Simulation summary

| formula | symmetry | case | lab value | theory | theoretical band gap [eV] |
|---|---|---|---|---|---|
| monoclinic AgZnGaTe3 | Cm | - | - | HSE | 1.0 |
| cubic spinel Zn2GeO4 | Fd-3m | - | Zn2GeO4 (R-3): band gap 4.68 eV | HSE | 3.5 |
| Na2Mg2NiGa4Al18Ti2O41 | Cm | - | - | HSE | 1.3 |
| tetragonal Y4AuAl3 | P4/mmm | (1 1 0) surface plane, film 10.1 angstroms in thickness | - | r²SCAN | 0.0 |